{"formula": "La2Rh4Bi3", "sg": "Cmce", "xc": "r²SCAN", "conventional cell volume (36 atoms) [Å³]": 793.4}
{"formula": "ordered Hf0.5Ti0.5GeO4", "sg": "No. 47", "xc": "r²SCAN", "volume of the conventional unit cell [Å³]": 125.3, "number of atoms in the cell": 12}
{"formula": "Bi3SbTe6", "sg": "No. 160", "xc": "SevenNet-0+D3(BJ) (machine-learned potential)", "cell volume V (hexagonal axes, 30 atoms) [Å³]": 989.1}
{"formula": "CsNa2Cl3", "sg": "No. 164", "xc": "PBEsol", "unit-cell volume [Å³]": 163.4, "number of formula units Z": 1}
{"formula": "Ta3NbWMo3", "sg": "No. 35", "xc": "AM05", "volume of the conventional unit cell [Å³]": 261.0, "number of formula units Z": 2}
{"formula": "KAgGaAlO4", "sg": "No. 7", "xc": "r²SCAN", "unit cell volume (16 atoms) [Å³]": 223.0}
{"formula": "CoZrI4Br2", "sg": "No. 12", "xc": "r²SCAN+U", "cell volume V (32 atoms) [Å³]": 1307, "volume per atom [Å³]": 40.84}
{"formula": "ZrCo2Sn", "sg": "No. 139", "xc": "BEEF-vdW", "unit-cell volume (8 atoms) [Å³]": 125.3, "volume per atom [Å³]": 15.67}
{"formula": "BaIr2P2", "sg": "No. 139", "xc": "PBE", "conventional cell volume (10 atoms) [Å³]": 201.9}
{"formula": "ZrZnGa2", "sg": "No. 123", "xc": "r²SCAN", "unit cell volume [Å³]": 66.08, "number of formula units Z": 1}
{"formula": "tetragonal La2CoO4", "sg": "No. 139", "xc": "r²SCAN", "cell volume [Å³]": 190.3, "number of formula units Z": 2}
{"formula": "barium plumbate", "sg": "No. 160", "xc": "r²SCAN", "unit cell volume (hexagonal axes, Z = 3) [Å³]": 238.0, "volume per atom [Å³]": 15.87}
{"formula": "MgSnPb3Se5", "sg": "No. 8", "xc": "PBEsol", "unit cell volume (20 atoms) [Å³]": 529.9}
{"formula": "YRh4B4", "sg": "P42/nmc", "xc": "r²SCAN", "volume of the unit cell [Å³]": 209.0, "number of atoms in the cell": 18}
{"formula": "scheelite-type AgO4I", "xc": "SevenNet-0 (machine-learned potential)", "volume of the conventional unit cell [Å³]": 363.7, "number of formula units Z": 4}
{"formula": "ScTiGe", "sg": "No. 129", "xc": "r²SCAN", "volume of the unit cell [Å³]": 111.7, "number of formula units Z": 2}